{"compound": "Th2SCl2", "space_group": "R-3m", "method": "r²SCAN+rVV10, for the best-conducting or the mean polarisation", "remark": "above a zero of ε1 at 2.45 eV that is too damped to count", "energy of the lowest plasmon for the best-conducting or the mean polarisation [eV]": 8.68}
{"compound": "KBa3Ca12Nb16O48", "space_group": "Fm-3", "system": "wavelength: 633, thickness: 10", "method": "r²SCAN, for the best-conducting or the mean polarisation", "energy of the lowest plasmon for the best-conducting or the mean polarisation [eV]": 2.08}
{"compound": "PbLuMn2Te8 (lead lutetium manganese telluride)", "space_group": "Amm2", "method": "r²SCAN+rVV10, for the best-conducting or the mean polarisation", "energy of the lowest plasmon for the best-conducting or the mean polarisation [eV]": 1.94}
{"compound": "HfTaPt6 intermetallic", "space_group": "P6_3/mmc", "method": "r²SCAN, for the best-conducting or the mean polarisation", "remark": "above a zero of ε1 at 0.36 eV that is too damped to count", "energy of the lowest plasmon for the best-conducting or the mean polarisation [eV]": 13.94}
{"compound": "delta-TiN", "method": "r²SCAN, for the best-conducting or the mean polarisation", "energy of the lowest plasmon for the best-conducting or the mean polarisation [eV]": 2.74}
{"compound": "Mo9NiSi6 (molybdenum nickel silicide)", "space_group": "I-42m", "method": "r²SCAN+rVV10, for the best-conducting or the mean polarisation", "remark": "above a zero of ε1 at 0.28 eV that is too damped to count", "energy of the lowest plasmon for the best-conducting or the mean polarisation [eV]": 22.55}